First-principles data

r²SCAN+rVV10 predicts that hexagonal TaSi2 (0001) on monoclinic Pt6Si5 (001) has a work of separation of 3.47 J/m², a shortest distance across of 2.37 Å and a contact potential of -1.04 eV.